| compound | symmetry | theory | result |
|---|---|---|---|
| 1T-HfSe2 | P-3m1 | PBE+D3(BJ) | unit cell volume (3 atoms) 72.56 Å³ |
| rock salt HfN | Fm-3m, No. 225 | DFT (PBE) | volume of the conventional unit cell (8 atoms) 93.85 Å³ |